DFT results

formula; symmetry; method; result
L12 MnNi₃; -; LDA; "unit cell volume 41.29 Å³; number of formula units Z 1"
Mn₄NiP; Pccm, #49; PBE; volume of the unit cell (Z = 2) 137.9 Å³
Na₂YBiTe₄; P2/m, #10; r²SCAN; volume of the unit cell (8 atoms) 259.7 Å³
TiMo₂SiC₄; P3m1, #156; optB86b-vdW; "unit cell volume 96.93 Å³; number of atoms in the cell 8"
MgCd₃Hg₂Te₆; P3m1, #156; LDA; "unit cell volume 403.6 Å³; number of formula units Z 1"
Pd2LiSn; Fm-3m; MACE-MPA-0 (machine-learned potential); "volume of the conventional unit cell 255.8 Å³; number of formula units Z 4"
CoNiV2Sb4; P-31m; r²SCAN; "unit-cell volume 436.4 Å³; number of atoms in the cell 24; volume per atom 18.18 Å³"
Ni₂PdIn₂; P3m1, #156; r2SCAN-L; "conventional cell volume 83.74 Å³; number of formula units Z 1"